Li3H3I2ClBr3 in #8, -0.5% biaxial strain in the (001) plane / DD-r2SCANH+SOC / calculated band gap 6.54 eV
CuLuOS in #129 / r²SCAN / electron density of states mass 0.32 m_e / effective density of conduction states at 300 K 4.4e+18 per cm³ / distance to the next conduction band 0.64 eV / hole mass 1.2 m_e / hole density of states mass 3.2 m_e / effective density of valence states at 300 K 1.4e+20 per cm³
beta-WO3 in #60 / GW (G0W0 from r2SCAN) / calculated least direct gap 3.13 eV / quasiparticle weight at valence top 0.73 / quasiparticle weight at conduction bottom 0.79 / calculated band gap with spin-orbit coupling 3.05 eV / calculated least direct gap with spin-orbit coupling 3.05 eV; vs measured: WO3 (P21/c): smallest direct gap = 3.5 eV (direct optical gap, photoelectrochemical); WO3 (monoclinic, P21/c): band gap = 2.79 eV (powder, sheet-like crystals with predominant {002} facets)
O1-NiO2 / r2SCAN+U+rVV10 and r2SCAN+U / hole Frohlich coupling 0.504 / hole polaron binding 43 meV / hole polaron mass 2.9 m_e / mean longitudinal polar phonon 85 meV
β-Al0.25In0.25Ga1.5O3–β-Al1.25Ga0.75O3 heterointerface on a (010) β-Ga2O3 substrate / a dielectric-dependent hybrid+SOC / electron barrier from the first layer into the second 1.297 eV / calculated first layer's gap 5.016 eV / calculated second layer's gap 6.367 eV
calcite LuBO3 in #167, at 600 K / r²SCAN / lattice thermal conductivity within one 100 nm grain (a) 3.3 W/(m K) / lattice thermal conductivity within one 100 nm grain (b) 3.3 W/(m K) / lattice thermal conductivity within one 100 nm grain (c) 2.9 W/(m K)
6H-perovskite CaBa3Sb2O9 / r²SCAN / mean on site force constant (Ba) 81 N/m / mean on site force constant (Ca) 180 N/m / mean on site force constant (Sb) 615 N/m / mean on site force constant (O) 184 N/m
Sc11Nb3O24 in P1, Fe on Sc's site, site 1a at 0.53 0.28 0.18, in the growth that favours it most / r2SCAN with HSE06 band edges (remark: further charges may be stable) / formation energy with Fermi level at valence band top (charge +3) -2.68 eV / formation energy with Fermi level at valence band top (charge +2) -2.17 eV / formation energy with Fermi level at valence band top (charge +1) -1.07 eV / formation energy with Fermi level at valence band top (charge 0) 0.49 eV / formation energy with Fermi level at valence band top (charge -1) 4.02 eV / formation energy with Fermi level at valence band top (charge -2) 8.22 eV
MnGe2O6 in C2/c / r2SCAN+U / electron density of states mass 5.0 m_e / effective density of conduction states at 300 K 2.8e+20 per cm³ / distance to the next conduction band of its spin 0.01 eV / hole mass 6.1 m_e / hole density of states mass 6.7 m_e / effective density of valence states at 300 K 4.3e+20 per cm³
AlMn2B2 MAB phase / RPA@PBEsol (remark: doubtful: it includes the strain energy of another functional's geometry) / energy of formation -0.42 eV/atom
Sn3Nb4 in #139 / r²SCAN / mean energy of a set of vacancies 1.95 eV
GaNiPt2 in #123 / PET-OMat-S (machine-learned potential) / volume 14.1 Å³/atom
YAP (AlYO3), (001) facet, top layer 2 O, then O / r²SCAN / surface energy 1.81 J/m2
Zn2ZrHf in #225 / r²SCAN / absorption of a small sphere in water (400 to 700 nm) 13 μm²/μm³ / absorption of a small sphere in water (700 to 1350 nm) 4.3 μm²/μm³
MnAgTeO6 in #163 / r²SCAN / net moment 0.22 μB/atom
GaIr2 in #36 / r²SCAN / states at Fermi level with spin-orbit coupling 0.69 per eV per atom
PbAgLi2 in #216, (110) facet, top layer PbAgLi2, then PbAgLi2 / r²SCAN / outer atoms move out from slab middle (Li) -0.10 Å / outer atoms move out from slab middle (Ag) -0.33 Å / outer atoms move out from slab middle (Pb) 0.29 Å
Y6Pt2Al in Immm / r²SCAN / unscreened plasma energy of free electrons 1.68 eV / least unscreened plasma energy over polarisations 1.59 eV / lowest plasmon 12.71 eV / plasmonic quality −ε1/ε2 at 633 nm 0.26 / sunlight absorbed by an opaque piece 43 % / daylight through a 10 nm film 30 %
InTi4AsN2 in #187 / r²SCAN / states at the Fermi level per eV per atom of its element (Ti 3d) 0.82 / states at the Fermi level per eV per atom of its element (In 5s) 0.020 / states at the Fermi level per eV per atom of its element (In 5p) 0.18 / states at the Fermi level per eV per atom of its element (As 4s) 0.010 / states at the Fermi level per eV per atom of its element (As 4p) 0.052 / states at the Fermi level per eV per atom of its element (N 2p) 0.039
Mn2CsO4 in #59 / r2SCAN+U / other spins edge below the valence band top 1.59 eV / other spins edge above the conduction band bottom 0.79 eV
RbMnAs in P4/nmm / r2SCAN+rVV10 and HSE06 / highest polar longitudinal frequency 231 cm-1
VAg3Se4 in #215, neutral vanadium vacancy, 32-atom cell, from the pure elements / r²SCAN / defect formation energy 5.97 eV
ReRu3 in P63/mmc / r²SCAN / shear modulus (Hill average) 217.6 GPa / Young's modulus (Hill average) 542.3 GPa / elastic constant C11 629.5 GPa / elastic constant C12 216.1 GPa / elastic constant C13 196.6 GPa / elastic constant C33 732.1 GPa
Sr3SiP4 in #62, at 600 K / r²SCAN / cubic forces at classical thermal displacements percent of harmonic 28 / four phonon percent of heat carrying phonons scattering 10 / tunnelling percent of conductivity 23